SrGa2Se2S2 [Cccm], holes / HSE06 with spin–orbit coupling / thermopower at room temperature for a doping level of 1e+18 cm⁻³: 561 μV/K / thermopower at room temperature for a doping level of 1e+19 cm⁻³: 363 μV/K / thermopower at room temperature for a doping level of 1e+20 cm⁻³: 175 μV/K / thermopower at room temperature for a doping level of 1e+21 cm⁻³: 46 μV/K
hexagonal Ca4OCl6 [P63mc], electrons as charge carriers / r2SCAN with spin–orbit coupling / thermopower at room temperature for a doping level of 1e+18 cm⁻³: -698 μV/K / thermopower at room temperature for a doping level of 1e+19 cm⁻³: -499 μV/K / thermopower at room temperature for a doping level of 1e+20 cm⁻³: -302 μV/K / thermopower at room temperature for a doping level of 1e+21 cm⁻³: -116 μV/K
monoclinic ordered AgInSe0.5S1.5 [C2], electrons as charge carriers / r2SCAN with spin–orbit coupling (remark: The undoped crystal's own electrons and holes change the coefficient by 10 μV/K or more up to 10¹⁸ per cm³ at 900 K, and the second set's often at heavier doping and lower temperature too. Those values hang on the gap, and on giving electrons and holes the same relaxation time. r2SCAN usually makes a gap too narrow. HSE06 gives these bands a gap of 1.36 eV) / thermopower at room temperature for a doping level of 1e+18 cm⁻³: -229 μV/K / thermopower at room temperature for a doping level of 1e+19 cm⁻³: -81 μV/K / thermopower at room temperature for a doping level of 1e+20 cm⁻³: -25 μV/K
monoclinic ordered Bi2Se0.5S2.5 [C2/m], p-type transport / HSE06 with spin–orbit coupling / thermopower at room temperature for a doping level of 1e+18 cm⁻³: 580 μV/K / thermopower at room temperature for a doping level of 1e+19 cm⁻³: 384 μV/K / thermopower at room temperature for a doping level of 1e+20 cm⁻³: 208 μV/K / thermopower at room temperature for a doping level of 1e+21 cm⁻³: 95 μV/K
monoclinic LiGa(NH2)4 [P21], p-type transport / r2SCAN with spin–orbit coupling / thermopower at room temperature for a doping level of 1e+18 cm⁻³: 626 μV/K / thermopower at room temperature for a doping level of 1e+19 cm⁻³: 429 μV/K / thermopower at room temperature for a doping level of 1e+20 cm⁻³: 236 μV/K / thermopower at room temperature for a doping level of 1e+21 cm⁻³: 80 μV/K
rhombohedral antimony tritelluride, p-type transport / r2SCAN with spin–orbit coupling (remark: The undoped crystal's own electrons and holes change the coefficient by 10 μV/K or more up to 10¹⁸ per cm³ at 300 K, up to 10¹⁹ at 600 K and up to 10²⁰ at 900 K, and the second set's often at heavier doping and lower temperature too. Those values hang on the gap, and on giving electrons and holes the same relaxation time. r2SCAN usually makes a gap too narrow. HSE06 gives these bands a gap of 0.04 eV) / thermopower at room temperature for a doping level of 1e+18 cm⁻³: 256 μV/K / thermopower at room temperature for a doping level of 1e+19 cm⁻³: 250 μV/K / thermopower at room temperature for a doping level of 1e+20 cm⁻³: 116 μV/K / thermopower at room temperature for a doping level of 1e+21 cm⁻³: 28 μV/K
trigonal BaNbVO6 [P3], p-type transport / r2SCAN with spin–orbit coupling / thermopower at room temperature for a doping level of 1e+18 cm⁻³: 609 μV/K / thermopower at room temperature for a doping level of 1e+19 cm⁻³: 412 μV/K / thermopower at room temperature for a doping level of 1e+20 cm⁻³: 231 μV/K / thermopower at room temperature for a doping level of 1e+21 cm⁻³: 126 μV/K
Sr2NBr [R-3m], electrons / HSE06 with spin–orbit coupling / thermopower at room temperature for a doping level of 1e+18 cm⁻³: -466 μV/K / thermopower at room temperature for a doping level of 1e+19 cm⁻³: -286 μV/K / thermopower at room temperature for a doping level of 1e+20 cm⁻³: -141 μV/K / thermopower at room temperature for a doping level of 1e+21 cm⁻³: -40 μV/K
monoclinic ordered GeTe0.5Se0.5 [Pm], electrons as charge carriers / r2SCAN with spin–orbit coupling (remark: The undoped crystal's own electrons and holes change the coefficient by 10 μV/K or more up to 10¹⁸ per cm³ at 300 K, up to 10¹⁹ at 600 K and up to 10²⁰ at 900 K, and the second set's often at heavier doping and lower temperature too. Those values, of which some even have their sign reversed, hang on the gap, and on giving electrons and holes the same relaxation time. r2SCAN usually makes a gap too narrow. HSE06 gives these bands a gap of 0.11 eV) / thermopower at room temperature for a doping level of 1e+18 cm⁻³: -78 μV/K / thermopower at room temperature for a doping level of 1e+19 cm⁻³: -174 μV/K / thermopower at room temperature for a doping level of 1e+20 cm⁻³: -80 μV/K / thermopower at room temperature for a doping level of 1e+21 cm⁻³: -34 μV/K
tetragonal ordered CaMgGe0.5Si0.5 [P4mm], p-type transport / HSE06 with spin–orbit coupling / thermopower at room temperature for a doping level of 1e+18 cm⁻³: 537 μV/K / thermopower at room temperature for a doping level of 1e+19 cm⁻³: 343 μV/K / thermopower at room temperature for a doping level of 1e+20 cm⁻³: 173 μV/K / thermopower at room temperature for a doping level of 1e+21 cm⁻³: 34 μV/K
cubic In4GeS4 [Pa-3], electrons as charge carriers / hybrid DFT (HSE06) / thermopower at room temperature for a doping level of 1e+18 cm⁻³: -267 μV/K / thermopower at room temperature for a doping level of 1e+19 cm⁻³: -102 μV/K / thermopower at room temperature for a doping level of 1e+20 cm⁻³: -26 μV/K
hexagonal tungstic oxide [P6/mmm], p-type transport / HSE06 with spin–orbit coupling / thermopower at room temperature for a doping level of 1e+18 cm⁻³: 719 μV/K / thermopower at room temperature for a doping level of 1e+19 cm⁻³: 520 μV/K / thermopower at room temperature for a doping level of 1e+20 cm⁻³: 322 μV/K / thermopower at room temperature for a doping level of 1e+21 cm⁻³: 128 μV/K
monoclinic BaAgInSe3 [P21/m], p-type transport / HSE06 with spin–orbit coupling / thermopower at room temperature for a doping level of 1e+18 cm⁻³: 514 μV/K / thermopower at room temperature for a doping level of 1e+19 cm⁻³: 319 μV/K / thermopower at room temperature for a doping level of 1e+20 cm⁻³: 147 μV/K / thermopower at room temperature for a doping level of 1e+21 cm⁻³: 15 μV/K
orthorhombic Nb5Ga13 [Cmmm], electrons as charge carriers / HSE06 with spin–orbit coupling / thermopower at room temperature for a doping level of 1e+18 cm⁻³: 9 μV/K / thermopower at room temperature for a doping level of 1e+19 cm⁻³: 9 μV/K / thermopower at room temperature for a doping level of 1e+20 cm⁻³: 9 μV/K
orthorhombic dilithium metasilicate (Li2SiO3) [Cmc21], p-type transport / r2SCAN with spin–orbit coupling / thermopower at room temperature for a doping level of 1e+18 cm⁻³: 695 μV/K / thermopower at room temperature for a doping level of 1e+19 cm⁻³: 497 μV/K / thermopower at room temperature for a doping level of 1e+20 cm⁻³: 301 μV/K / thermopower at room temperature for a doping level of 1e+21 cm⁻³: 128 μV/K
monoclinic Bi2OF4 [C2/c], p-type transport / r2SCAN with spin–orbit coupling / thermopower at room temperature for a doping level of 1e+18 cm⁻³: 701 μV/K / thermopower at room temperature for a doping level of 1e+19 cm⁻³: 503 μV/K / thermopower at room temperature for a doping level of 1e+20 cm⁻³: 305 μV/K / thermopower at room temperature for a doping level of 1e+21 cm⁻³: 114 μV/K
Ruddlesden-Popper SrSm2Al2O7, p-type transport / hybrid DFT (HSE06) / thermopower at room temperature for a doping level of 1e+18 cm⁻³: 618 μV/K / thermopower at room temperature for a doping level of 1e+19 cm⁻³: 420 μV/K / thermopower at room temperature for a doping level of 1e+20 cm⁻³: 227 μV/K / thermopower at room temperature for a doping level of 1e+21 cm⁻³: 82 μV/K
ZrTi2N4 [Cmcm], electrons / r2SCAN with spin–orbit coupling (remark: The undoped crystal's own electrons and holes change the coefficient by 10 μV/K or more up to 10²⁰ per cm³ at 300 K, up to 10²¹ at 600 K and up to 10²¹ at 900 K, and the second set's often at heavier doping and lower temperature too. Those values, of which some even have their sign reversed, hang on the overlap, and on giving electrons and holes the same relaxation time. r2SCAN can close a real gap. HSE06 gives these bands no gap) / thermopower at room temperature for a doping level of 1e+18 cm⁻³: 2 μV/K / thermopower at room temperature for a doping level of 1e+19 cm⁻³: 2 μV/K / thermopower at room temperature for a doping level of 1e+20 cm⁻³: 2 μV/K / thermopower at room temperature for a doping level of 1e+21 cm⁻³: -17 μV/K
trigonal Sc4In2O9 [P-3c1], electrons as charge carriers / r2SCAN with spin–orbit coupling / thermopower at room temperature for a doping level of 1e+18 cm⁻³: -408 μV/K / thermopower at room temperature for a doping level of 1e+19 cm⁻³: -217 μV/K / thermopower at room temperature for a doping level of 1e+20 cm⁻³: -76 μV/K
tetragonal Hf2Pt2AlSb [I-42d], p-type transport / HSE06 with spin–orbit coupling / thermopower at room temperature for a doping level of 1e+18 cm⁻³: 569 μV/K / thermopower at room temperature for a doping level of 1e+19 cm⁻³: 372 μV/K / thermopower at room temperature for a doping level of 1e+20 cm⁻³: 184 μV/K / thermopower at room temperature for a doping level of 1e+21 cm⁻³: 51 μV/K
tetragonal BaHfN2 [P4/nmm], electrons as charge carriers / r2SCAN with spin–orbit coupling / thermopower at room temperature for a doping level of 1e+18 cm⁻³: -457 μV/K / thermopower at room temperature for a doping level of 1e+19 cm⁻³: -259 μV/K / thermopower at room temperature for a doping level of 1e+20 cm⁻³: -78 μV/K / thermopower at room temperature for a doping level of 1e+21 cm⁻³: -30 μV/K
monoclinic KLa2NbO6 [C2/m], p-type transport / r2SCAN with spin–orbit coupling (remark: The holes are so heavy that they may hop rather than move in bands, which the calculation assumes) / thermopower at room temperature for a doping level of 1e+18 cm⁻³: 770 μV/K / thermopower at room temperature for a doping level of 1e+19 cm⁻³: 572 μV/K / thermopower at room temperature for a doping level of 1e+20 cm⁻³: 374 μV/K / thermopower at room temperature for a doping level of 1e+21 cm⁻³: 179 μV/K
trigonal SrMg5Bi4 [P-3m1], p-type transport / r2SCAN with spin–orbit coupling (remark: The undoped crystal's own electrons and holes change the coefficient by 10 μV/K or more up to 10¹⁹ per cm³ at 300 K, up to 10²⁰ at 600 K and up to 10²⁰ at 900 K, and the second set's often at heavier doping and lower temperature too. Those values, of which some even have their sign reversed, hang on the gap, and on giving electrons and holes the same relaxation time. r2SCAN usually makes a gap too narrow. HSE06 gives these bands no gap) / thermopower at room temperature for a doping level of 1e+19 cm⁻³: 131 μV/K / thermopower at room temperature for a doping level of 1e+20 cm⁻³: 77 μV/K
Y3NbO7 [P-1], electrons / HSE06 with spin–orbit coupling / thermopower at room temperature for a doping level of 1e+18 cm⁻³: -636 μV/K / thermopower at room temperature for a doping level of 1e+19 cm⁻³: -438 μV/K / thermopower at room temperature for a doping level of 1e+20 cm⁻³: -242 μV/K / thermopower at room temperature for a doping level of 1e+21 cm⁻³: -70 μV/K
triclinic silver(I) disulfate (Ag2S2O7) [P-1], p-type transport / r2SCAN with spin–orbit coupling (remark: The holes are so heavy that they may hop rather than move in bands, which the calculation assumes) / thermopower at room temperature for a doping level of 1e+18 cm⁻³: 743 μV/K / thermopower at room temperature for a doping level of 1e+19 cm⁻³: 545 μV/K / thermopower at room temperature for a doping level of 1e+20 cm⁻³: 347 μV/K / thermopower at room temperature for a doping level of 1e+21 cm⁻³: 152 μV/K
monoclinic Pb2PdBr6 [P21/c], electrons as charge carriers / HSE06 with spin–orbit coupling / thermopower at room temperature for a doping level of 1e+18 cm⁻³: -649 μV/K / thermopower at room temperature for a doping level of 1e+19 cm⁻³: -451 μV/K / thermopower at room temperature for a doping level of 1e+20 cm⁻³: -257 μV/K / thermopower at room temperature for a doping level of 1e+21 cm⁻³: -86 μV/K
WMoTe4 [Cmm2], electrons / r2SCAN with spin–orbit coupling (remark: The undoped crystal's own electrons and holes change the coefficient by 10 μV/K or more up to 10¹⁹ per cm³ at 900 K, and the second set's often at heavier doping and lower temperature too. Those values hang on the gap, and on giving electrons and holes the same relaxation time. r2SCAN usually makes a gap too narrow. HSE06 gives these bands a gap of 1.07 eV) / thermopower at room temperature for a doping level of 1e+18 cm⁻³: -573 μV/K / thermopower at room temperature for a doping level of 1e+19 cm⁻³: -379 μV/K / thermopower at room temperature for a doping level of 1e+20 cm⁻³: -207 μV/K / thermopower at room temperature for a doping level of 1e+21 cm⁻³: -74 μV/K
trigonal Ba3Zn3(TeO6)(PO4)2 [P321], electrons as charge carriers / HSE06 with spin–orbit coupling / thermopower at room temperature for a doping level of 1e+18 cm⁻³: -405 μV/K / thermopower at room temperature for a doping level of 1e+19 cm⁻³: -215 μV/K / thermopower at room temperature for a doping level of 1e+20 cm⁻³: -70 μV/K
monoclinic Sr2TiSnO6 [C2/m], electrons as charge carriers / HSE06 with spin–orbit coupling / thermopower at room temperature for a doping level of 1e+18 cm⁻³: -432 μV/K / thermopower at room temperature for a doping level of 1e+19 cm⁻³: -234 μV/K
C2H5KN3O3PS2 [P-1], holes / HSE06 with spin–orbit coupling (remark: The holes are so heavy that they may hop rather than move in bands, which the calculation assumes) / thermopower at room temperature for a doping level of 1e+18 cm⁻³: 708 μV/K / thermopower at room temperature for a doping level of 1e+19 cm⁻³: 510 μV/K / thermopower at room temperature for a doping level of 1e+20 cm⁻³: 311 μV/K / thermopower at room temperature for a doping level of 1e+21 cm⁻³: 110 μV/K
β-tellurium(I) iodide [C2/m], p-type transport / r2SCAN with spin–orbit coupling (remark: The undoped crystal's own electrons and holes change the coefficient by 10 μV/K or more up to 10¹⁸ per cm³ at 600 K and up to 10¹⁹ at 900 K, and the second set's often at heavier doping and lower temperature too. Those values, of which some even have their sign reversed, hang on the gap, and on giving electrons and holes the same relaxation time. r2SCAN usually makes a gap too narrow) / thermopower at room temperature for a doping level of 1e+18 cm⁻³: 594 μV/K / thermopower at room temperature for a doping level of 1e+19 cm⁻³: 396 μV/K / thermopower at room temperature for a doping level of 1e+20 cm⁻³: 204 μV/K / thermopower at room temperature for a doping level of 1e+21 cm⁻³: 61 μV/K
Th2Re2Si2C [C2/m], holes / HSE06 with spin–orbit coupling / thermopower at room temperature for a doping level of 1e+18 cm⁻³: -16 μV/K / thermopower at room temperature for a doping level of 1e+19 cm⁻³: -15 μV/K / thermopower at room temperature for a doping level of 1e+20 cm⁻³: -11 μV/K / thermopower at room temperature for a doping level of 1e+21 cm⁻³: 33 μV/K